Hf$_{2}$Mn in C2/m, monoclinic
functional: r²SCAN
resistivity times mean free path along worst axis: 82.7 ×10⁻¹⁶ Ω m²